First-principles data

## Tl3Bi2NpS6 (C2/m, No. 12)
r2SCAN+rVV10 results
sizes of spin moments (with spin-orbit coupling, Np): 3.45 μB

## Ba3Bi4O12 (Im-3m, No. 229), (110) facet, top layer BaBi2O2, then 4 O
r²SCAN results
work function: 3.59 eV

## FeIrAl2 (I4/mmm, No. 139)
r²SCAN results
magnetisation: 0.20 T
spin polarisation at Fermi level: -20 %

## Sc4Ni5Al (P4/mmm)
r²SCAN results
bulk modulus: 124 GPa